{"compound": "monoclinic SrRhO4", "space_group": "C2/c, No. 15", "method": "EV93", "remark": "another spin order may be lower", "total spin moment [μB per formula unit]": 2.69}